DFT results

At the r2SCAN + spin-orbit coupling level, ZrV2Ga4 (I4/mmm) shows a magnetocrystalline anisotropy energy of -0.060 meV per magnetic atom.

At the r2SCAN + spin-orbit coupling level, C6H8MnN2O4S (Cmcm) shows a magnetocrystalline anisotropy energy of 0.045 meV per magnetic atom.

At the r2SCAN + spin-orbit coupling level, CrMn₆SnN₂ (P4/mmm, tetragonal) shows a magnetocrystalline anisotropy energy of 0.030 meV per magnetic atom, an anisotropy field Ba of 1.6 T, a κ (magnetic hardness) of 1.39, a BH_max limit of 33 kJ/m³ and a spin magnetization of 0.40 T.